PdAuSb (I4mm) by r2SCAN -> lightness (L*) 81, CIELAB a* (+ red, − green) -1, CIE b* 0.00, C*ab 1
Mg2Rh2Al (P4/mbm) by r2SCAN -> lightness (L*) 78, CIELAB a* (+ red, − green) -2, CIE b* 4, C*ab 5
Mo2Co (I4/mcm) by r2SCAN -> lightness (L*) 82, CIELAB a* (+ red, − green) 0.00, CIE b* 1, C*ab 1
CaYRhPt (P4mm) by r2SCAN -> lightness (L*) 83, CIELAB a* (+ red, − green) 0.00, CIE b* 15, C*ab 15
Ta3Nb2W (P21/m) by r2SCAN -> lightness (L*) 76, CIELAB a* (+ red, − green) 1, CIE b* 0.00, C*ab 1
Mn2FeAl3 (P4/mmm) by r2SCAN -> lightness (L*) 79, CIELAB a* (+ red, − green) 0.00, CIE b* 6, C*ab 6
Ca2ScS3 (P-3m1) by r2SCAN -> lightness (L*) 31, CIELAB a* (+ red, − green) 25, CIE b* -16, C*ab 30
LaCuIn5 (P4/mmm) by r2SCAN -> lightness (L*) 88, CIELAB a* (+ red, − green) 0.00, CIE b* 6, C*ab 6